Calculated properties

1. intermetallic ScTiCo2 (Fm-3m): r2SCAN (remark: doubtful) magnetic moment 1.06 μB/formula unit
2. intermetallic ThCu3 (Cmcm): r2SCAN magnetic moment 0.00 μB/formula unit
3. BaTiO3 (barium titanium oxide) (P-3m1): r2SCAN magnetic moment 0.00 μB per formula unit
4. GeV16S24 (P-1): r2SCAN net magnetic moment 0.00 μB per formula unit
5. LuGa3O6 (lutetium gallium oxide) (Pbca): r2SCAN net moment per formula unit 0.00 μB
6. intermetallic YbCrMnBi2 (P3m1): PBE (remark: 4f moments left out) net magnetisation per formula unit 0.47 μ_B
7. Tl3AlF6 (Fm-3m): HSE06 net moment per formula unit 0.00 μB
8. intermetallic MnPt4 (I4/m): r2SCAN magnetic moment per formula unit 0.00 μB
9. hexagonal GaYO3 (P6_3cm): HSE06 magnetic moment per formula unit 0.00 μB
10. intermetallic RhNi4 (I4/m): LDA total spin moment 3.37 μB/formula unit
11. intermetallic Be8NiZn4 (I4/mmm): PBE magnetic moment 0.00 μB per formula unit
12. double perovskite RuLuBa2O6: LAK (remark: other calculations of this phase find no net moment) total spin moment 3.0 μB per formula unit
13. 1T-RhTe2: r2SCAN+rVV10 magnetic moment 0.00 μB per formula unit
14. Mn6AlGaN2 (manganese aluminum gallium nitride) (Fm-3m): optB88-vdW (remark: another spin order may be lower) total magnetic moment 5.72 μB/formula unit
15. K2CuH3 (potassium copper hydride) (P2_1/c): r2SCAN net moment per formula unit 0.00 μB
16. CeTi2Sn2Sb (P4mm): r2SCAN (remark: another spin order may be lower) total magnetic moment 3.29 μB per formula unit
17. CoRh2Se4 (cobalt rhodium selenide) (C2/m): BEEF-vdW (remark: other calculations of this phase find no net moment) magnetic moment 0.83 μB/formula unit
18. Heusler MnRu2Si (Fm-3m): r2SCAN magnetic moment 0.00 μB per formula unit
19. Tl3NpBr6 (P21/c): r2SCAN+U total spin moment 4.0 μB/formula unit
20. Mn3Si (manganese silicide) (Fm-3m): HSEsol total magnetic moment 3.4 μB per formula unit
21. Fe7Si (iron silicide) (I4/mmm): HSE06 net magnetisation per formula unit 18.51 μ_B
22. CaCoTi(PO4)3 (R3c): r2SCAN+U total magnetic moment per formula unit 0.00 μB
23. intermetallic Y2TiLi6 (P6/mmm): HISS (remark: another spin order may be lower) magnetic moment 1.85 μB/formula unit
24. Sr10AgO2(PO4)6 (P-3): r2SCAN (remark: the magnetic order is undecided) magnetic moment 1.00 μB per formula unit
25. CsCu6F18 (cesium copper fluoride) (P2/m): r2SCAN+U net moment per formula unit 0.00 μB
26. intermetallic Ti2Mn4Pd3 (P4/nmm): r2SCAN net moment 0.00 μB/formula unit
27. rutile-type MnF2: r2SCAN+D3 (remark: D3 may have made this false; in its own antiferromagnetic order) magnetic moment 0.00 μB per formula unit
28. Na3Au2InO4 (sodium gold indium oxide) (I222): r2SCAN net moment 0.00 μB/formula unit
29. Cs2SnI4 (cesium tin iodide) (Cmce): r2SCAN+rVV10 magnetic moment 0.00 μB/formula unit
30. LiSbO3 (R3c): r2SCAN magnetic moment per formula unit 0.00 μB
31. NaAc3Mn2O9 (sodium actinium manganese oxide) (P-3m1): r2SCAN+U net magnetic moment 0.00 μB/formula unit
32. rock-salt YBi (Fm-3m): r2SCAN+rVV10 net magnetic moment 0.00 μB/formula unit